Q: What does PBE+U give for Co2MnK3F9 (space group P63/mmc)?
A: The volume of the conventional unit cell (30 atoms) is 456.0 Å³.

Q: What does SCAN give for A15 GaMo3?
A: The volume of the conventional unit cell is 119.8 Å³ and the number of formula units Z is 2.